DFT results

With r²SCAN+rVV10, we obtain for NaPO3 (P21) a density of 2.70 g/cm3, a formation energy with respect to competing phases of 47 meV atom⁻¹ and a crystal binding energy relative to isolated atoms of 5.04 eV atom⁻¹. Experiment gives NaPO3 (amorphous) a density of 2.48 g/cm³.
With LAK, we obtain for SrK2P6 (P6/mmm) a density of 2.25 g/cm3 and a formation energy with respect to competing phases of 15 meV atom⁻¹.
Calculations on AuTe2Br (Cmcm) with r²SCAN+D4 yield a density of 7.57 g/cm3.
With r²SCAN+rVV10, we obtain for Rb2NaInI6 (Fm-3m) a density of 4.22 g/cm3, a formation energy with respect to competing phases of 60 meV atom⁻¹ and a crystal binding energy relative to isolated atoms of 2.60 eV atom⁻¹.
With r2SCAN, we obtain for RbCuUS3 (Cmcm) a density of 5.29 g/cm3 and a crystal binding energy relative to isolated atoms of 4.67 eV atom⁻¹.
Calculations on (C4H4N2)(C2Br4) (P21/c) with r²SCAN+rVV10 yield a density of 2.81 g/cm3, a formation energy with respect to competing phases of 381 meV atom⁻¹ and a crystal binding energy relative to isolated atoms of 4.30 eV atom⁻¹.
With r2SCAN, we obtain for W2LuNaO8 (I-4) a density of 7.83 g/cm3, a formation energy with respect to competing phases of 6 meV atom⁻¹ and a crystal binding energy relative to isolated atoms of 6.39 eV atom⁻¹.
With r2SCAN, we obtain for Y2ScIr5Si2 (P4/mbm) a density of 12.29 g/cm3, a formation energy with respect to competing phases of 83 meV atom⁻¹, a crystal binding energy relative to isolated atoms of 6.76 eV atom⁻¹ and an electronic density of states at the Fermi level N(EF) of 0.25 per eV per atom.
Calculations on CdNa2Se2 (P-3m1) with r²SCAN+rVV10 yield a density of 4.27 g/cm3, a formation energy with respect to competing phases of 38 meV atom⁻¹ and a crystal binding energy relative to isolated atoms of 2.84 eV atom⁻¹.
Calculations on Os3ThNdSi3 (P4/nmm) (non-spin-polarized) with r2SCAN yield a density of 11.49 g/cm3 and an electronic density of states at the Fermi level N(EF) of 0.531 per eV per atom.
With r2SCAN, we obtain for Ba2CN2Br2 (C2/m) a density of 4.20 g/cm3, a formation energy with respect to competing phases of -28 meV atom⁻¹ and a crystal binding energy relative to isolated atoms of 5.08 eV atom⁻¹.
With r²SCAN+rVV10, we obtain for Sn5Bi2Te4Se4 (P-3m1) a density of 6.75 g/cm3, a formation energy with respect to competing phases of 29 meV atom⁻¹ and a crystal binding energy relative to isolated atoms of 3.24 eV atom⁻¹.
Calculations on Ga4Yb (I4/mmm) with r2SCAN yield a density of 7.75 g/cm3, a formation energy with respect to competing phases of -5 meV atom⁻¹, a crystal binding energy relative to isolated atoms of 3.10 eV atom⁻¹ and an electronic density of states at the Fermi level N(EF) of 0.26 per eV per atom.
Calculations on PtThGe (P63mc) with r2SCAN yield a density of 12.66 g/cm3, a crystal binding energy relative to isolated atoms of 6.37 eV atom⁻¹ and an electronic density of states at the Fermi level N(EF) of 0.22 per eV per atom.
Calculations on CaSi2P2F2 (P3m1) with r²SCAN+rVV10 yield a density of 2.61 g/cm3, a formation energy with respect to competing phases of 80 meV atom⁻¹ and a crystal binding energy relative to isolated atoms of 4.82 eV atom⁻¹.
Calculations on Al8Ni9Y2 (R-3m) (non-spin-polarized) with r2SCAN yield a density of 5.88 g/cm3, a crystal binding energy relative to isolated atoms of 4.78 eV atom⁻¹ and an electronic density of states at the Fermi level N(EF) of 0.54 per eV per atom.